According to DFT (r2SCAN), Nb5In in P4/mmm, no. 123 has a ρλ along the worst axis of 17.3 ×10⁻¹⁶ Ω m². At the DFT (r2SCAN) level, Rh2CuAl3 in Cmmm, no. 65 shows a perceptual lightness L* of 74, a color coordinate a* of 2, a b* (CIELAB color) of 12 and a CIELAB chroma C* of 13. According to DFT-PBEsol, YRuIrSi2 in I-4m2, no. 119 has a DOS within ~0.2 eV of E_F of 0.317 states/eV per atom, a G_VRH of 103.1 GPa, a Young's modulus (Voigt–Reuss–Hill average) of 259.5 GPa, a second-order elastic constant C11 of 314.9 GPa, a second-order elastic constant C12 of 134.4 GPa and a second-order elastic constant C13 of 106.7 GPa. According to DFT (r2SCAN), Pd2AgAu5 in Pbam has an electronic density of states at the Fermi level N(E_F) of 0.30 per eV per atom. At the SCAN+rVV10 level, Mn3Se4 in P63/m, no. 176 shows a DOS within ~0.4 eV of E_F of 0.602 states/eV per atom, a spin polarisation near the Fermi level of -8.33 % and a maximum local spin moment of 3.537 μB. According to DFT (r2SCAN), Zr3Ru2Pd in P4/mmm, no. 123 has an elastic constant C11 of 288 GPa, an elastic constant C12 of 98.6 GPa, an elastic constant C13 of 143 GPa, an elastic constant C33 of 216 GPa, an elastic constant C44 of 56.8 GPa and an elastic constant C66 of 45.0 GPa. At the r2SCAN+rVV10 level, KAgBeCl4 in P21/m, no. 11 shows a conduction-band density-of-states effective mass of 0.49 m₀, an effective density of states for electrons at T = 300 K of 8.6e+18 cm⁻³, a CB1–CB2 separation of 0.79 eV, an effective mass (holes) of 15 m₀, a m*_DOS,h of 20 m₀ and an effective density of states in the valence band at 300 K of 2.2e+21 cm⁻³. At the r2SCAN+rVV10 level, Y2BiSe in R-3m shows an average Bader volume per Y atom of 16.8 Å3, an average Bader volume per Bi atom of 42.0 Å3 and an average Bader volume per Se atom of 33.4 Å3.